Calculations on CoBiO3 (Pm-3m, #221) with r²SCAN+SOC yield a magnetization M of 0.0 μ_B/atom.

With r2SCAN, we obtain for YMnPt6 (P4/mmm, #123) a magnetization M of 0.6 μ_B/atom.

With r2SCAN, we obtain for Ca3Ag4Al5Si2 (Immm) a magnetization M of 0.0 μ_B/atom.

With r2SCAN, we obtain for Tc3Ir (P63/mmc, #194) a magnetization M of 0.0 μ_B/atom.